Na2FeIO6 (#14) | DFT-r2SCAN | mean electron effective mass 1.00 m_e
K4AcPu3O12 (I4/mmm) | DFT-r2SCAN | mean electron effective mass 6.90 m_e
Sr3Y2Cu2O5Se2 (#139) | DFT-PBEsol | mean electron effective mass 0.23 m_e
CuC3H6S3I (#2) | r2SCAN+rVV10 | mean electron effective mass 5.90 m_e
FeP4O12 (C2/c) | r2SCAN+U | mean electron effective mass 1.00 m_e
BiSb3Se2Te4 (#6) | r2SCAN+D3(BJ) (remark: doubtful: the gap is so narrow that the bands may be inverted) | mean electron effective mass 0.10 m_e
Sr2BeO3 (#64) | DFT-r2SCAN | mean electron effective mass 0.65 m_e
TeI4 (I41/amd), +2.4% biaxial strain in the (001) plane | r2SCAN+D3(BJ) | mean electron effective mass 1.23 m_e
Al2Te3 (#9) | r2SCAN+rVV10 | mean electron effective mass 0.54 m_e
NH4H2PO4 (#19) | r2SCAN+rVV10 | mean electron effective mass 0.56 m_e
Hf3ZrO8 (I-42m), +2% biaxial strain in the (001) plane, other dimensions held | DFT-r2SCAN | mean electron effective mass 0.87 m_e
Rb2WBr4F2 (#12) | r2SCAN+U+rVV10 | mean electron effective mass 21.00 m_e
GaSbO3 (#148) | r2SCAN+rVV10 | mean electron effective mass 1.20 m_e
BaAgScSe3 (#62) | r2SCAN+rVV10 | mean electron effective mass 0.87 m_e
Ta2SnO6 (C2/c), -4.5% biaxial strain in the (010) plane | GLLB-SC (remark: doubtful) | mean electron effective mass 2.39 m_e
La2PbI2 (#164), atomically thin sheet, 3-layer | r2SCAN+rVV10 | mean electron effective mass 0.28 m_e
CsAgScCl6 (C2) | r2SCAN+rVV10 | mean electron effective mass 8.10 m_e
TaO2 (I41/a) | DFT-r2SCAN | mean electron effective mass 1.45 m_e
C24H30Cd2N2O10 (#2) | r2SCAN+rVV10 | mean electron effective mass 4.40 m_e
Ag2ZnSiSTe3 (#8) | HISS | mean electron effective mass 0.17 m_e
MgCuAgI4 (#82) | DFT-r2SCAN | mean electron effective mass 0.26 m_e
AgGa3As2Se2 (#115) | DFT-r2SCAN | mean electron effective mass 0.07 m_e
TlKS (#62) | DFT-r2SCAN | mean electron effective mass 0.59 m_e
RbNa2Sc3S6 (Cm) | HSE12 (remark: doubtful) | mean electron effective mass 0.79 m_e